Computed values

Task: estimate the DFT (r2SCAN) result for trigonal CdAgLaP2 (space group P3m1, trigonal).
Answer: electronic dielectric constant 13.24, lowest optical phonon frequency at Γ 69 cm^-1 and ω_max(Γ) with LO–TO splitting 290 cm^-1

Q: What does DFT (r2SCAN) give for TiGeO4 (space group I41md)?
A: The electronic dielectric constant is 5.57, the lowest optical phonon frequency at Γ is 59 cm^-1 and the ω_max(Γ) with LO–TO splitting is 834 cm^-1.

Q: What does DFT (r2SCAN) give for monoclinic SrTeO3 (strontium tellurite) (space group P2_1/m, monoclinic)?
A: The electronic dielectric constant is 3.94, the lowest optical phonon frequency at Γ is -16 cm^-1 and the ω_max(Γ) with LO–TO splitting is 768 cm^-1.

Task: estimate the DFT (r2SCAN) result for KNaB2O4 (space group R3).
Answer: electronic dielectric constant 2.34, lowest optical phonon frequency 68 cm^-1, ω_max(Γ) with LO–TO splitting 1559 cm^-1 and Pekar factor 1/ε∞ − 1/ε_0 0.281